Calculated properties

Task: estimate the r2SCAN result for D019 Mn3Ga.
Answer: imaginary part of the interband dielectric function at 0.5 eV 80, imaginary part of the interband dielectric function at 0.75 eV 49, imaginary part of the interband dielectric function at 1 eV 34, imaginary part of the interband dielectric function at 1.25 eV 28, imaginary part of the interband dielectric function at 1.5 eV 21 and imaginary part of the interband dielectric function at 2 eV 16

Q: What does r2SCAN give for La4Rh8P9 in Cmcm?
A: The imaginary part of the interband dielectric function at 0.5 eV is 45, the imaginary part of the interband dielectric function at 0.75 eV is 23, the imaginary part of the interband dielectric function at 1 eV is 22, the imaginary part of the interband dielectric function at 1.25 eV is 24, the imaginary part of the interband dielectric function at 1.5 eV is 25 and the imaginary part of the interband dielectric function at 2 eV is 16.